{"compound": "Si3GeN4O2", "space_group": "P1", "method": "r2SCAN meta-GGA", "E_f [eV atom⁻¹]": -1.54}
{"compound": "orthorhombic Y₄NiRh₃", "space_group": "#47", "method": "r2SCAN meta-GGA", "E_f [eV atom⁻¹]": -0.73}